Computed values

FeAsSe in P21/c by r2SCAN + spin-orbit coupling (remark: The undoped crystal's own electrons and holes change the coefficient by 10 μV/K or more up to 10¹⁹ per cm³ at 600 K and up to 10²⁰ at 900 K, and the second set's often at heavier doping and lower temperature too. Those values, of which some even have their sign reversed, hang on the gap, and on giving electrons and holes the same relaxation time. r2SCAN usually makes a gap too narrow) → intrinsic carrier density at 300 K 3.2e+15 cm⁻³, intrinsic carrier density at 600 K 2.6e+18 cm⁻³, intrinsic carrier density at 900 K 3.4e+19 cm⁻³